Mn2FeS3 (space group P4/nmm) (double counting: fixed, bands: pbesol, kelvin: 600) was studied in PBEsol+DMFT at 600 K with a fixed double counting, paramagnetic, where its theoretical paramagnetic-phase band gap from dynamical mean-field theory equals 0.0 eV, its maximum persistent local magnetic moment along one axis in the paramagnetic state (DMFT) equals 4.48 Bohr magnetons and its largest instantaneous local magnetic moment along one axis from DMFT equals 4.53 Bohr magnetons.
brannerite-type MnO6V2 (calculated at 600 K) was studied in r2SCAN+U, where its intragrain lattice thermal conductivity along a for a grain size of 100 nm equals 1.9 W/mK, its b-axis lattice thermal conductivity of a single 100 nm grain equals 3.7 W/mK and its intragranular κ_lat along the c axis (grain size 100 nm) equals 1.9 W/mK.
Measurements on unstrained GdO4V (ZrSiO4 type, I41/amd) find a = 7.18, c = 6.3 Å. Measurements on unstrained GdO4V (zircon, I41/amd) find a density of 5.48 g/cm³ (single crystal). zircon-type GdO4V ((100) biaxial strain, ε = +1.5%) was studied in DFT (PBEsol), where its unit-cell parameter c equals 6.394 Å, its ρ_calc equals 5.434 g cm⁻³, its average nearest-neighbor distance equals 1.817 Å, its minimum distance from Gd to its nearest neighbors equals 2.315 Å, its largest Gd–ligand distance in the first coordination shell equals 2.489 Å and its strain perpendicular to the (100) plane equals -0.809 %.
CsCuZn2Al2Te6 (space group C2221) was studied in HSE06+D3, where its theoretical minimum direct energy gap equals 1.56 eV and its ρ_calc equals 5.39 g cm⁻³.
CuIn (space group P63/mmc) (P = 5 GPa) was studied in r2SCAN meta-GGA, where its minimum optical phonon frequency ω_min at the Γ point (imaginary modes negative) equals 113.7 1/cm.
Within r2SCAN meta-GGA, TaW (space group Imma) is found to have a plasma frequency ω_p of 6.6 eV, a v_F,rms of 0.66 ×10⁶ m/s, an electron–phonon coupling-weighted log-average phonon energy ħω_log of 16 meV, a ħω̄_2 of 18 meV, a λ⟨(ħω)²⟩ of 120 meV² and an energy below which phonons contribute 50% of the EPC constant λ of 18 meV.
Au6Mn2Pd3 (space group C2/m) was studied in r2SCAN meta-GGA, where its net magnetic moment μ equals 0.00 μB per atom.
Within r2SCAN meta-GGA, a self-localized hole in BeHgSe2 (space group I-42d) (remark: no self-trapped carrier was found) is found to have a trapping energy E_trap of 0.00 eV.